Compound	Symmetry	Functional	Remark	Result
BiBa$_{4}$PO	I4mm	HSE06 + spin-orbit coupling	-	a-axis electrical conductivity per relaxation time σ/τ of the undoped material at 600 K 0.0049 ×10¹⁸ per Ω m s; a-axis electrical conductivity per relaxation time σ/τ of the undoped material at 900 K 0.081 ×10¹⁸ per Ω m s; σ$_{cc}$/τ at zero doping and T = 600 K 0.00075 ×10¹⁸ per Ω m s; σ$_{cc}$/τ at zero doping and T = 900 K 0.011 ×10¹⁸ per Ω m s
chalcopyrite ZnGeSb$_{2}$	-	r2SCAN + spin-orbit coupling	The undoped crystal's own electrons and holes change the coefficient by 10 μV/K or more up to 10¹⁸ per cm³ at 300 K, up to 10¹⁹ at 600 K and up to 10²⁰ at 900 K, and the second set's often at heavier doping and lower temperature too. Those values, of which some even have their sign reversed, hang on the gap, and on giving electrons and holes the same relaxation time. r2SCAN usually makes a gap too narrow. HSE06 gives these bands a gap of 0.47 eV	a-axis electrical conductivity per relaxation time σ/τ of the undoped material at 300 K 0.14 ×10¹⁸ per Ω m s; a-axis electrical conductivity per relaxation time σ/τ of the undoped material at 600 K 1.2 ×10¹⁸ per Ω m s; a-axis electrical conductivity per relaxation time σ/τ of the undoped material at 900 K 3.6 ×10¹⁸ per Ω m s; σ$_{cc}$/τ at zero doping and T = 300 K 0.15 ×10¹⁸ per Ω m s; σ$_{cc}$/τ at zero doping and T = 600 K 1.2 ×10¹⁸ per Ω m s; σ$_{cc}$/τ at zero doping and T = 900 K 3.6 ×10¹⁸ per Ω m s
Zn$_{2}$Ca$_{2}$P$_{3}$	C2/m	HSE06 + spin-orbit coupling	-	relaxation-time-normalized electrical conductivity of the undoped crystal at 600 K 0.00076 ×10¹⁸ per Ω m s; relaxation-time-normalized electrical conductivity of the undoped crystal at 900 K 0.028 ×10¹⁸ per Ω m s
LaInSe2	Amm2	HSE06 + spin-orbit coupling	-	relaxation-time-normalized electrical conductivity of the undoped crystal at 300 K 0.0039 ×10¹⁸ per Ω m s; relaxation-time-normalized electrical conductivity of the undoped crystal at 600 K 0.24 ×10¹⁸ per Ω m s; relaxation-time-normalized electrical conductivity of the undoped crystal at 900 K 1.2 ×10¹⁸ per Ω m s
In$_{3}$Cs$_{2}$	I4/mmm	r2SCAN + spin-orbit coupling	The undoped crystal's own electrons and holes change the coefficient by 10 μV/K or more up to 10²⁰ per cm³ at 300 K, up to 10²⁰ at 600 K and up to 10²⁰ at 900 K, and the second set's often at heavier doping and lower temperature too. Those values, of which some even have their sign reversed, hang on the overlap, and on giving electrons and holes the same relaxation time. r2SCAN can close a real gap. HSE06 gives these bands a gap of 0.16 eV	relaxation-time-normalized electrical conductivity of the undoped crystal at 300 K 3.6 ×10¹⁸ per Ω m s; relaxation-time-normalized electrical conductivity of the undoped crystal at 600 K 6.9 ×10¹⁸ per Ω m s; relaxation-time-normalized electrical conductivity of the undoped crystal at 900 K 10 ×10¹⁸ per Ω m s
CuY$_{2}$RbS$_{4}$	Cmcm	r2SCAN + spin-orbit coupling	The undoped crystal's own electrons and holes change the coefficient by 10 μV/K or more up to 10¹⁸ per cm³ at 900 K, and the second set's often at heavier doping and lower temperature too. Those values hang on the gap, and on giving electrons and holes the same relaxation time. r2SCAN usually makes a gap too narrow	a-axis electrical conductivity per relaxation time σ/τ of the undoped material at 600 K 0.00011 ×10¹⁸ per Ω m s; a-axis electrical conductivity per relaxation time σ/τ of the undoped material at 900 K 0.012 ×10¹⁸ per Ω m s; intrinsic electrical conductivity in the b direction divided by the relaxation time at 600 K 2.7e-05 ×10¹⁸ per Ω m s; intrinsic electrical conductivity in the b direction divided by the relaxation time at 900 K 0.0026 ×10¹⁸ per Ω m s; σ$_{cc}$/τ at zero doping and T = 600 K 1.6e-05 ×10¹⁸ per Ω m s; σ$_{cc}$/τ at zero doping and T = 900 K 0.0012 ×10¹⁸ per Ω m s
ordered W$_{0.25}$Mo$_{0.75}$Se$_{2}$	P-6m2	r2SCAN + spin-orbit coupling	The undoped crystal's own electrons and holes change the coefficient by 10 μV/K or more up to 10¹⁸ per cm³ at 900 K, and the second set's often at heavier doping and lower temperature too. Those values hang on the gap, and on giving electrons and holes the same relaxation time. r2SCAN usually makes a gap too narrow	relaxation-time-normalized electrical conductivity of the undoped crystal at 600 K 0.00074 ×10¹⁸ per Ω m s; relaxation-time-normalized electrical conductivity of the undoped crystal at 900 K 0.030 ×10¹⁸ per Ω m s
SrSbSe2F	P4/nmm	HSE06 + spin-orbit coupling	-	relaxation-time-normalized electrical conductivity of the undoped crystal at 300 K 2.9 ×10¹⁸ per Ω m s; relaxation-time-normalized electrical conductivity of the undoped crystal at 600 K 8.1 ×10¹⁸ per Ω m s; relaxation-time-normalized electrical conductivity of the undoped crystal at 900 K 14 ×10¹⁸ per Ω m s
Zn$_{2}$MgP$_{2}$	P-3m1	r2SCAN + spin-orbit coupling	The undoped crystal's own electrons and holes change the coefficient by 10 μV/K or more up to 10¹⁸ per cm³ at 900 K, and the second set's often at heavier doping and lower temperature too. Those values hang on the gap, and on giving electrons and holes the same relaxation time. r2SCAN usually makes a gap too narrow. HSE06 gives these bands a gap of 1.22 eV	a-axis electrical conductivity per relaxation time σ/τ of the undoped material at 600 K 0.0017 ×10¹⁸ per Ω m s; a-axis electrical conductivity per relaxation time σ/τ of the undoped material at 900 K 0.067 ×10¹⁸ per Ω m s; σ$_{cc}$/τ at zero doping and T = 600 K 0.0015 ×10¹⁸ per Ω m s; σ$_{cc}$/τ at zero doping and T = 900 K 0.052 ×10¹⁸ per Ω m s
arsenolamprite (As)	-	r2SCAN + spin-orbit coupling	The undoped crystal's own electrons and holes change the coefficient by 10 μV/K or more up to 10¹⁹ per cm³ at 300 K, up to 10¹⁹ at 600 K and up to 10²⁰ at 900 K, and the second set's often at heavier doping and lower temperature too. Those values, of which some even have their sign reversed, hang on the gap, and on giving electrons and holes the same relaxation time. r2SCAN usually makes a gap too narrow. HSE06 gives these bands a gap of 0.28 eV	a-axis electrical conductivity per relaxation time σ/τ of the undoped material at 300 K 0.078 ×10¹⁸ per Ω m s; a-axis electrical conductivity per relaxation time σ/τ of the undoped material at 600 K 0.40 ×10¹⁸ per Ω m s; a-axis electrical conductivity per relaxation time σ/τ of the undoped material at 900 K 1.2 ×10¹⁸ per Ω m s; intrinsic electrical conductivity in the b direction divided by the relaxation time at 300 K 0.55 ×10¹⁸ per Ω m s; intrinsic electrical conductivity in the b direction divided by the relaxation time at 600 K 2.4 ×10¹⁸ per Ω m s; intrinsic electrical conductivity in the b direction divided by the relaxation time at 900 K 5.3 ×10¹⁸ per Ω m s
AlCd$_{2}$AgTe$_{4}$	I-42m	HSE06 + spin-orbit coupling	-	a-axis electrical conductivity per relaxation time σ/τ of the undoped material at 900 K 0.00019 ×10¹⁸ per Ω m s; σ$_{cc}$/τ at zero doping and T = 900 K 0.00019 ×10¹⁸ per Ω m s
LiSi$_{2}$B	P4$_{2}$/nmc	HSE06 + spin-orbit coupling	-	a-axis electrical conductivity per relaxation time σ/τ of the undoped material at 900 K 0.00051 ×10¹⁸ per Ω m s; σ$_{cc}$/τ at zero doping and T = 900 K 0.00047 ×10¹⁸ per Ω m s
Ag2GeTe2S	Cmc21	HSE06 + spin-orbit coupling	-	a-axis electrical conductivity per relaxation time σ/τ of the undoped material at 600 K 0.0084 ×10¹⁸ per Ω m s; a-axis electrical conductivity per relaxation time σ/τ of the undoped material at 900 K 0.10 ×10¹⁸ per Ω m s; intrinsic electrical conductivity in the b direction divided by the relaxation time at 600 K 0.0082 ×10¹⁸ per Ω m s; intrinsic electrical conductivity in the b direction divided by the relaxation time at 900 K 0.097 ×10¹⁸ per Ω m s; σ$_{cc}$/τ at zero doping and T = 600 K 0.017 ×10¹⁸ per Ω m s; σ$_{cc}$/τ at zero doping and T = 900 K 0.18 ×10¹⁸ per Ω m s
Nb$_{3}$SnS$_{6}$	P6$_{3}$22	r2SCAN + spin-orbit coupling	The undoped crystal's own electrons and holes change the coefficient by 10 μV/K or more up to 10²¹ per cm³ at 300 K, up to 10²¹ at 600 K and up to 10²¹ at 900 K, and the second set's often at heavier doping and lower temperature too. Those values hang on the overlap, and on giving electrons and holes the same relaxation time. r2SCAN can close a real gap. HSE06 gives these bands no gap	relaxation-time-normalized electrical conductivity of the undoped crystal at 300 K 100 ×10¹⁸ per Ω m s; relaxation-time-normalized electrical conductivity of the undoped crystal at 600 K 100 ×10¹⁸ per Ω m s; relaxation-time-normalized electrical conductivity of the undoped crystal at 900 K 97 ×10¹⁸ per Ω m s
SnAg$_{2}$BaTeS$_{3}$	P1	r2SCAN + spin-orbit coupling	The undoped crystal's own electrons and holes change the coefficient by 10 μV/K or more up to 10¹⁸ per cm³ at 900 K, and the second set's often at heavier doping and lower temperature too. Those values hang on the gap, and on giving electrons and holes the same relaxation time. r2SCAN usually makes a gap too narrow. HSE06 gives these bands a gap of 1.31 eV	undoped electrical conductivity over relaxation time along the best-conducting direction at 600 K 0.0014 ×10¹⁸ per Ω m s; undoped electrical conductivity over relaxation time along the best-conducting direction at 900 K 0.042 ×10¹⁸ per Ω m s; second-largest eigenvalue of the σ/τ tensor at zero doping and 600 K 0.0010 ×10¹⁸ per Ω m s; second-largest eigenvalue of the σ/τ tensor at zero doping and 900 K 0.029 ×10¹⁸ per Ω m s; smallest principal value of intrinsic σ/τ at 600 K 0.00062 ×10¹⁸ per Ω m s; smallest principal value of intrinsic σ/τ at 900 K 0.017 ×10¹⁸ per Ω m s
Au$_{2}$BaSiSe$_{3}$S	P1	HSE06 + spin-orbit coupling	-	relaxation-time-normalized electrical conductivity of the undoped crystal at 900 K 0.00057 ×10¹⁸ per Ω m s